At the r2SCAN level, orthorhombic Cu2 Ge1 Se4 Sr1 (space group No. 40) (remark: signs depend on the cell's orientation) shows a NLO coefficient d33 of 60.1 pm/V, a NLO coefficient d32 of 20.3 pm/V and a NLO coefficient d31 of -16.3 pm/V.

According to r2SCAN, hexagonal Cu1 Ge1 La3 S7 (space group No. 173) (remark: signs depend on the cell's orientation) has a NLO coefficient d31 of 5.62 pm/V and a NLO coefficient d33 of -3.46 pm/V.

At the r2SCAN level, orthorhombic lead formate (space group No. 19) (remark: signs depend on the cell's orientation) shows a NLO coefficient d14 of 0.14 pm/V.

According to r2SCAN, orthorhombic Cu1 La2 S5 Sb1 (space group No. 46) (remark: signs depend on the cell's orientation) has a NLO coefficient d33 of -15.8 pm/V, a NLO coefficient d32 of -10.5 pm/V and a NLO coefficient d31 of 9.98 pm/V.

According to r2SCAN, orthorhombic lanthanum dititanate (space group No. 36) (remark: signs depend on the cell's orientation) has a NLO coefficient d33 of 9.21 pm/V, a NLO coefficient d31 of 7.05 pm/V and a NLO coefficient d32 of -1.25 pm/V.

According to r2SCAN, triclinic Ga2 S3 Te1 Zn1 (space group No. 1) (remark: signs depend on the cell's orientation) has a NLO coefficient d14 of -29.0 pm/V, a NLO coefficient d11 of -11.1 pm/V, a NLO coefficient d13 of -9.76 pm/V, a NLO coefficient d22 of -4.61 pm/V, a NLO coefficient d32 of -3.83 pm/V and a NLO coefficient d16 of -3.63 pm/V.